DFT results

Task: estimate the PET-OMAD-S (machine-learned potential) result for Al$_{5}$Ga$_{3}$N$_{7}$P (space group P3m1).
Answer: frequency of the lowest Γ-point optical mode (negative values denote imaginary frequencies) 59.26 cm^-1

Q: What does DFT (r2SCAN) give for tin monoxide (space group Pmn2$_{1}$)?
A: The Frohlich mass (hole) is 1.1 mₑ and the Fröhlich effective mass for electrons is 0.39 mₑ.

Task: estimate the r2SCAN with HSE06 band edges result for a Ho atom occupying a Zn lattice site in brannerite-type zinc metavanadate (at the defect's most favorable μ limit) (remark: further charges may be stable).
Answer: formation energy (charge +1, Fermi level at VBM) -1.73 eV and formation energy (charge 0, Fermi level at VBM) 1.09 eV

Task: estimate the DFT (LDA) result for Re$_{3}$S$_{6}$Te$_{2}$Ti (space group P3m1) (remark: doubtful: it includes the strain energy of another functional's geometry).
Answer: formation energy per atom -0.52 eV/atom

Q: What does r2SCAN+rVV10 give for Ba3Ir (space group P63/mcm)?
A: The total magnetic moment per atom is 0.07 Bohr magnetons per atom.

Task: estimate the DFT (r2SCAN) result for NaSr2 (space group I4/mmm).
Answer: unscreened Drude plasma frequency ħω_p 3.73 eV, negative of the ratio of the real to the imaginary part of the permittivity at 633 nm 2.4, solar absorptance at zero transmittance 22 %, visible light transmittance of a 10 nm film 69 % and width of the hyperbolic region 0.00 eV

Q: What does DFT (r2SCAN) give for Mn$_{3}$Ru (space group Pm$\bar{3}$m) (remark: doubtful)?
A: The average electron speed at the Fermi level is 3.422 10⁵ m/s.

Task: estimate the HSE06 + SOC result for electron transport in AgCd$_{2}$GaSe$_{4}$ (space group Pm).
Answer: thermoelectric power at 600 K and a carrier density of 1e+18 cm⁻³ -40 μV/K, thermoelectric power at 600 K and a carrier density of 1e+19 cm⁻³ -79 μV/K and thermoelectric power at 600 K and a carrier density of 1e+20 cm⁻³ -45 μV/K